DFT results

Task: estimate the AFQMC result for AgCNS [Cm].
Answer: cohesive energy E_c 4.310 eV per atom